{"compound": "SrTeO₃", "space_group": "R3̄, rhombohedral", "system": "temperature: 300, mass of: Sr, mass: 40.1", "method": "Boltzmann equation in r2SCAN, with Sr's mass set to 40.1", "share of κ_lat due to interband phonon tunnelling at 300 K (r2SCAN, Boltzmann equation, mass substitution on one element) [%]": 42.71, "4-phonon to total scattering rate ratio τ_4ph⁻¹/τ_tot⁻¹ for heat-carrying modes with one element's mass rescaled (phonon BTE, r2SCAN, 300 K) [%]": 32.8, "κ-weighted median phonon MFP at 300 K with mass substitution on one element (Boltzmann transport, r2SCAN meta-GGA) [nm]": 11.6, "lattice thermal conductivity along the a axis at 300 K from the Boltzmann transport equation in r2SCAN with the atomic mass of one element changed [W/(m·K)]": 1.01, "r2SCAN lattice thermal conductivity κ_lat in the b direction at 300 K from the Boltzmann transport equation with one element's mass altered [W/(m·K)]": 1.01, "phonon thermal conductivity in the c direction at 300 K from the BTE with r2SCAN force constants and one element assigned a different mass [W/(m·K)]": 1.09}
{"compound": "Ti₅Nb₂Mo₄", "space_group": "P1̄, triclinic", "method": "r²SCAN", "Ti 3d projected DOS at the Fermi level (states/eV per Ti atom)": 1.42, "Nb 4d projected DOS at the Fermi level (states/eV per Nb atom)": 0.87, "Mo 4d projected DOS at the Fermi level (states/eV per Mo atom)": 0.68}
{"compound": "AgBiVO₅", "space_group": "P1̄, triclinic", "method": "r2SCAN shifted to the HSE06 gap", "calculated absorption onset relative to the band gap [eV]": 0.07, "lowest photon energy with direct absorption coefficient α_dir ≥ 10 μm⁻¹ [eV]": 1.95, "photovoltaic efficiency limit of a 0.5 μm film from direct optical transitions [%]": 22.4}
{"compound": "LiSr₂PtN₂", "space_group": "Pmmm, orthorhombic", "method": "r²SCAN", "ΔH_f [eV/atom]": -0.73}